Calculated properties

Cs3 Ge1 Se3 (1 0 0) (#15)
functional: the study of adsorption in HSE06+D4 (starting from r2SCAN+rVV10's structures)
CO adsorption energy (HSE06+D4): -0.33 eV

Au1 Se4 Sn5 (0 0 1) (#87), slab: large
functional: the study of adsorption in HSE06+D4 (starting from r2SCAN+rVV10's structures)
CO adsorption energy (HSE06+D4): -0.16 eV